Pt3S8Zr (P-3m1, trigonal) was studied in PET-OMat-S+D3(BJ) (machine-learned potential), where its atomic volume equals 19.2 Å³ per atom.